Computed values

compound  space group  system  theory  remark  maximum zone-center phonon frequency (no LO-TO splitting) [1/cm]
AgAsTeO6  P-31c  -  DFT-r2SCAN  without LO-TO splitting  720
CuTaO3  C2/m  -  DFT-r2SCAN  without LO-TO splitting  924
Ti2Ru2C3  C2/m  -  MACE-MPA-0 (machine-learned potential)  without LO-TO splitting  595
IrNi  Pmmn  -  AM05  without LO-TO splitting  265
copper metavanadate  P-1  -  DFT-r2SCAN  without LO-TO splitting  959
PtIrSi  F-43m  -  DFT-r2SCAN  without LO-TO splitting  367
Ru4Al3B2  P4/mmm  -  DFT-r2SCAN  without LO-TO splitting  643
ZrPtSe3Te  P3m1  -  rVV10  without LO-TO splitting  234
Cu6Sn5  C2/c  -  DFT-r2SCAN  without LO-TO splitting  218
AgAuGa2S4  I-4  -  DFT-r2SCAN  has imaginary modes; without LO-TO splitting  357
Hg3ZnSTe3  R3m  (11-20) biaxial strain, ε = +1.2%  DFT-PBEsol  without LO-TO splitting  261
Ba(NO3)Cl  Pnma  -  DFT-r2SCAN  without LO-TO splitting  1463
La2NiLiGe4  Amm2  -  SevenNet-0 (machine-learned potential)  without LO-TO splitting  473
Sr3La2O5Te  P4/mmm  -  DFT-PBEsol  without LO-TO splitting  550
ZrGe2O6  C2/c  -  DFT-r2SCAN  without LO-TO splitting  975
AgAl3As2Te2  P-4m2  -  r2SCAN+rVV10  without LO-TO splitting  380